{"formula": "ReRuO4", "sg": "Pc, #7", "xc": "PBEsol", "magnetic moment [μB per formula unit]": 0.00}
{"formula": "CrMgBr6", "sg": "R-3, #148", "xc": "PBEsol", "remark": "another spin order may be lower", "magnetic moment [μB per formula unit]": 2.01}
{"formula": "NiPd2Cu2Co3", "sg": "P-4m2, #115", "xc": "PBEsol+SOC", "remark": "another spin order may be lower", "magnetic moment [μB per formula unit]": 6.37}
{"formula": "Mn2EuAs2", "sg": "P-3m1, #164", "xc": "PBEsol", "remark": "not the ground state", "magnetic moment [μB per formula unit]": 11.25}
{"formula": "Na2PtSe2", "sg": "Cmc21", "xc": "r2SCAN+rVV10", "magnetic moment [μB per formula unit]": 0.00}
{"formula": "KNaAl2Te4", "sg": "I422", "xc": "r2SCAN+rVV10", "magnetic moment [μB per formula unit]": 0.00}
{"formula": "RbRa2Ta3O10", "sg": "Amm2", "xc": "r2SCANh", "magnetic moment [μB per formula unit]": 0.00}
{"formula": "C12H12Eu2O16", "sg": "P-1, #2", "xc": "r2SCAN+rVV10", "magnetic moment [μB per formula unit]": 6.00}
{"formula": "PdBaO2", "sg": "R-3, #148", "xc": "r²SCAN", "magnetic moment [μB per formula unit]": 0.00}
{"formula": "CrMnTaS6", "sg": "Cm, #8", "xc": "PBEsol", "remark": "another spin order may be lower", "magnetic moment [μB per formula unit]": 5.89}
{"formula": "Ga2RuO5", "sg": "P2/m", "xc": "r²SCAN", "magnetic moment [μB per formula unit]": 0.00}
{"formula": "NaK2Sb", "sg": "P4/nmm, #129", "xc": "r2SCAN+rVV10", "magnetic moment [μB per formula unit]": 0.00}
{"formula": "SnFeNiAgO5", "sg": "Pmn2_1, #31", "xc": "r2SCAN+U", "magnetic moment [μB per formula unit]": 0.00}
{"formula": "YNbNi2Sn2", "sg": "R3m", "xc": "r²SCAN", "magnetic moment [μB per formula unit]": 0.00}
{"formula": "Co2O3", "sg": "Cmcm, #63", "xc": "r²SCAN", "remark": "not the ground state", "magnetic moment [μB per formula unit]": 3.54}
{"formula": "ZrSr23Ba8O32", "sg": "P4/mmm, #123", "xc": "PBE0", "magnetic moment [μB per formula unit]": 0.00}
{"formula": "YSi3", "sg": "I4/mmm", "xc": "r²SCAN", "magnetic moment [μB per formula unit]": 0.00}
{"formula": "Gd2CH2", "sg": "P-3m1, #164", "xc": "r²SCAN", "magnetic moment [μB per formula unit]": 14.0}
{"formula": "Pd8Fe", "sg": "I4/mmm, #139", "xc": "PBEsol", "magnetic moment [μB per formula unit]": 5.68}
{"formula": "Mo5Nb6Hf", "sg": "P3m1, #156", "xc": "r²SCAN", "magnetic moment [μB per formula unit]": 0.00}
{"formula": "alpha-MnAs", "sg": "P6_3/mmc, #194", "xc": "r2SCAN+rVV10", "magnetic moment [μB per formula unit]": 3.6}
{"formula": "K2Mn(SO4)2·2H2O", "sg": "P-1, #2", "xc": "r2SCANh", "remark": "in its own antiferromagnetic order", "magnetic moment [μB per formula unit]": 0.00}
{"formula": "Ti3Ir2Pt", "sg": "P4/mmm", "xc": "r²SCAN", "magnetic moment [μB per formula unit]": 0.00}
{"formula": "OsReV2TaHf", "sg": "Cm, #8", "xc": "r²SCAN", "magnetic moment [μB per formula unit]": 0.00}